Task: estimate the DFT (PBE) result for Sm₂MgO₂Se₂ (space group No. 137) (remark: 4f moments left out).
Answer: net moment 0.00 μB/formula unit

Q: What does r2SCAN meta-GGA give for ThC (thorium monocarbide) (space group No. 63) (remark: the magnetic order is undecided)?
A: The total magnetic moment is 0.4 μB/formula unit.

Task: estimate the DFT (PBEsol) result for Fe₅Co₄Ni (space group No. 166) (remark: another spin order may be lower).
Answer: total magnetization per formula unit 20.98 μ_B

Q: What does HISS give for Sc3CoNiPt (space group I4/mmm) (remark: another spin order may be lower)?
A: The magnetic moment is 1.08 μB per formula unit.

Q: What does r2SCAN meta-GGA give for MgFeCu₂ (space group No. 119)?
A: The total magnetization per formula unit is 0.00 μ_B.

Task: estimate the r2SCAN meta-GGA result for Sr2La2CoFeO8 (space group Amm2).
Answer: magnetic moment 0.00 μB/formula unit

Q: What does DFT (PBE) give for distorted inverse spinel lithium copper vanadate (remark: other calculations of this phase find no net moment)?
A: The net magnetic moment is 1.00 μB/formula unit.

Q: What does r2SCAN+U+rVV10 give for Cr3(PO4)4 (space group Cccm)?
A: The total magnetic moment is 6.00 μB per formula unit.

Task: estimate the r2SCAN+rVV10 result for TbOBr (space group P4/nmm) (remark: 4f moments left out).
Answer: net moment per formula unit 0.00 μB

Q: What does HSE06 hybrid DFT give for Pr₃Al₃V₂O₁₂ (space group No. 230) (remark: 4f moments left out)?
A: The magnetic moment is 4.0 μB/formula unit.

Q: What does r2SCAN+U give for LiAlV₄O₆ (space group No. 5)?
A: The net magnetic moment is 0.00 μB/formula unit.

Q: What does r2SCAN+rVV10 give for NdIr₆B₂C (space group No. 139) (remark: 4f moments left out)?
A: The magnetic moment is 0.00 μB/formula unit.